DFT results

Mg2LiInSe4 (space group Cm) by DFT-r2SCAN → cell volume V 420.9 Å³, number of formula units Z 2
BaMgYTaO6 (space group F-43m) by DFT-r2SCAN → unit cell volume (Z = 4) 507.7 Å³
A15 V3Sn by HSE06+D3 → unit cell volume (8 atoms) 123.0 Å³, volume per atom 15.37 Å³
α-BaZr(PO4)2 by DFT-r2SCAN → volume of the conventional unit cell 360.7 Å³, number of formula units Z 2
AgCdN (space group P6_3/mmc) by DFT-PBE → volume of the unit cell 99.47 Å³, number of atoms in the cell 6, volume per atom 16.58 Å³
Pu4MoO10 (space group R-3m) by DFT-r2SCAN → volume of the unit cell (hexagonal axes, 45 atoms) 562.0 Å³, volume per atom 12.49 Å³
ordered CdS0.75Te0.25 (space group Amm2) by PET-MAD-S 1.6 (machine-learned potential) → unit cell volume (16 atoms) 442.2 Å³
CuInSn2SiN4 (space group P2_1/c) by r2SCAN+rVV10 → volume of the conventional unit cell (36 atoms) 542.5 Å³, volume per atom 15.07 Å³